| crystal | space group | system | functional | remark | result |
|---|---|---|---|---|---|
| stillwellite-type SrBPO₅ | - | - | mBEEF | - | calculated band gap 6.63 eV |
| (102) tetragonal NiPd₃ surface | P4/mmm | outermost layer Pd, subsurface NiPd | r2SCAN | - | tensile surface stress averaged over directions 1.8 N/m |
| trigonal BaSnTeO₆ | P-31c | valence-band holes | HSE06 + SOC | The holes are so heavy that they may hop rather than move in bands, which the calculation assumes | Seebeck coefficient at 900 K (doping 1e+18 per cm³) 878 μV/K; Seebeck coefficient at 900 K (doping 1e+19 per cm³) 679 μV/K; Seebeck coefficient at 900 K (doping 1e+20 per cm³) 481 μV/K; Seebeck coefficient at 900 K (doping 1e+21 per cm³) 282 μV/K |
| tetragonal Ca₈AuP₅ | I-4 | - | r²SCAN shifted to the HSE06 gap | - | refractive index at 589 nm (across c) 3.85; refractive index at 589 nm (along c) 3.93 |
| monoclinic Sc₆GaP₂S₃ | C2/m | - | r2SCAN | - | permittivity at 633 nm (ε1) 1.9; permittivity at 633 nm (ε2) 10 |
| amorphous Zn56Sn34W10 oxide | - | - | r²SCAN+rVV10 | a learned potential made the glass | density 6.34 g/cm³ |
| orthorhombic CaAlSiO₃N | Pnma | - | r2SCAN | - | density 4.05 g/cm³; cohesive energy 5.94 eV/atom |
| trigonal In₂B₂AsP₃ | P3m1 | - | HSE06 | without LO-TO splitting | highest zone-center phonon frequency 855 cm⁻¹ |
| monoclinic Sr₄RhTi₃O₁₂ | C2/m | - | HSE06 | - | sizes of the largest moments within atomic spheres (Rh) 0.55 μB |
| tetragonal IrAuZn₂ | P4/mmm | - | r2SCAN | - | resistivity times mean free path along worst axis 22.2 ×10⁻¹⁶ Ω m² |
| α-ZrI₂ | - | - | r²SCAN+rVV10 | - | electron mass within layers 0.72 m_e; electron density of states mass 3.1 m_e; effective density of conduction states at 300 K 1.4e+20 per cm³; distance to the next conduction band 0.04 eV; hole mass 0.89 m_e; hole mass within layers 0.90 m_e |
| (110) tetragonal Y₅Te surface | P4/mmm | 5.4 Å film | r²SCAN+D3(BJ) | - | surface energy 0.94 J/m² |
| (100) tetragonal Nb₄FeP surface | P4/mcc | outermost layer a half layer of P, subsurface Nb | r2SCAN | - | outer atoms move out from slab middle (P) -0.25 Å |
| tetragonal YZnGa₅ | P4/mmm | - | r2SCAN | - | formation energy -0.25 eV per atom |
| P42/mnm MoO2(101) on R-3m Bi2GeTe4(0001) | - | - | r²SCAN+rVV10 | - | shortest distance across 2.83 Å |
| tetragonal CsNaF₂ | P4/nmm | - | r²SCAN+rVV10 | - | net magnetic moment 0.00 μB per atom |
| CaPtGe2 | Immm | holes | r²SCAN + SOC | The undoped crystal's own electrons and holes change the coefficient by 10 μV/K or more up to 10²¹ per cm³ at 300 K, up to 10²¹ at 600 K and up to 10²¹ at 900 K, and the second set's often at heavier doping and lower temperature too. Those values, of which some even have their sign reversed, hang on the overlap, and on giving electrons and holes the same relaxation time. HSE06 gives these bands no gap | Seebeck coefficient at 600 K (doping 1e+18 per cm³) -11 μV/K; Seebeck coefficient at 600 K (doping 1e+19 per cm³) -11 μV/K; Seebeck coefficient at 600 K (doping 1e+20 per cm³) -11 μV/K; Seebeck coefficient at 600 K (doping 1e+21 per cm³) -14 μV/K |
| Ta3AlC2 | P63/mmc | +1% uniaxial strain along [1-100] | PBEsol | - | lowest optical phonon at the zone centre (negative if imaginary) 49.66 cm⁻¹ |
| Sr2YPtO6 | Fm-3m | - | r2SCAN | - | reflectance (450 nm) 12 %; reflectance (550 nm) 10 %; reflectance (633 nm) 12 %; reflectance (650 nm) 12 % |
| LiCm5S8 | I-4 | - | r2SCAN | - | hole mass (in the ab plane) 0.41 m_e; hole mass (along c) 2.4 m_e |
| orthorhombic CaBi₂ | Cmcm | - | r²SCAN + SOC | The undoped crystal's own electrons and holes change the coefficient by 10 μV/K or more up to 10²¹ per cm³ at 300 K, up to 10²¹ at 600 K and up to 10²¹ at 900 K, and the second set's often at heavier doping and lower temperature too. Those values, of which some even have their sign reversed, hang on the overlap, and on giving electrons and holes the same relaxation time. r2SCAN can close a real gap | undoped Seebeck coefficient (c, 300 K) -27 μV/K; undoped Seebeck coefficient (c, 600 K) -40 μV/K; undoped Seebeck coefficient (c, 900 K) -43 μV/K |
| cubic Cu₃ZnFe₄O₁₂ | Im-3 | - | r²SCAN+U | - | colour CIELAB (L*) 58; colour CIELAB (a*) 3; colour CIELAB (b*) -5; colour CIELAB (C*) 6 |
| (11-1) monoclinic Zr(C₂O₄)(OH)₂ surface | C2/c | outermost layer H, subsurface O, from the bulk band edges | HSE06 | - | surface electron affinity 3.23 eV |
| tetragonal SrCuSF | P4/nmm | antisite F on the S sublattice, in the growth that favours it most | r²SCAN with HSE06 band edges | - | formation energy with Fermi level in mid gap 2.40 eV |